## ZrNbSi [P4/nmm]
r2SCAN results
R at λ = 450 nm: 53 %
R at λ = 550 nm: 51 %
R at λ = 633 nm: 51 %
R at λ = 650 nm: 52 %

## La₃AuN [Ima2, orthorhombic]
r2SCAN+rVV10 results
R at λ = 450 nm: 42 %
R at λ = 550 nm: 51 %
R at λ = 633 nm: 51 %
R at λ = 650 nm: 51 %

## CoAgAl₂ [P3̄m1, trigonal], (112̄0) surface plane, 8.5 Å thick
r2SCAN results
calculated band gap: 0.00 eV

## K2AcBiS4 [P2/m], on the lattice of K2AcBiSe4
PBEsol results
average electron effective mass: 0.35 m₀

## TaRu₄Ga₃ [I4/mmm, tetragonal]
r2SCAN results
σ_abs/V for a small spherical nanoparticle in water at λ = 400–700 nm: 8.3 μm²/μm³
σ_abs/V for a small spherical nanoparticle in water at λ = 700–1350 nm: 6.6 μm²/μm³

## orthorhombic silicon diarsenide [Pbam, orthorhombic], Ge replacing As, Wyckoff position 4h (0.1, 0.61, 0.5), at the chemical potential limit most favourable to the defect
r2SCAN+rVV10 with HSE06 band edges results
formation energy at the VBM for charge state +1: 1.18 eV
formation energy at the VBM for charge state 0: 0.89 eV
formation energy at the VBM for charge state -1: 1.39 eV

## MgMoO₄·H₂O [P1̄, triclinic]
r2SCAN results
specific heat cv at 298 K: 0.727 J g⁻¹ K⁻¹

## M'-yttrium tantalate [P2/c, monoclinic], N replacing O, on the 4g position, fractional coordinates 0.27, 0.44, 0.99
r2SCAN with HSE06 band edges results
remark: further charges may be stable
zero-phonon line (ZPL) for electron capture at q = 0: 3.74 eV
reorganization energy for electron capture by the q = 0 defect: 1.20 eV
⟨ħω⟩ (e⁻ capture, initial q = 0): 59 meV
lower limit of the Huang-Rhys parameter for electron capture at q = 0: 20.5
classical nonradiative multiphonon (NMP) barrier for electron capture in charge state 0: 1.34 eV
emission peak energy for radiative electron capture in charge state 0: 2.54 eV

## ZnRh2Te4 [Fd-3m]
r2SCAN+rVV10 shifted to the HSE06 gap results
zero-frequency electronic refractive index: 4.00
high-frequency relative permittivity: 16.0
real refractive index (589 nm): 4.87
photon energy at which the direct absorption coefficient reaches 1 μm⁻¹: 1.14 eV
calculated E_onset − Eg: 0.69 eV
photon energy at which the direct absorption coefficient reaches 10 μm⁻¹: 1.36 eV

## Co3Ni2Ir4 [C2/m]
r2SCAN results
m(Ni): 0.93 μ_B

## WTeO₆ [Cmmm, orthorhombic], +1.6% isotropic strain within the (100) plane
PBE0@PBE results
calculated smallest direct gap: 3.252 eV

## SrBe₂F₆ [C2/c, monoclinic]
r2SCAN results
shortest Be–F bond length: 1.51 Å
shortest Sr–F bond length: 2.44 Å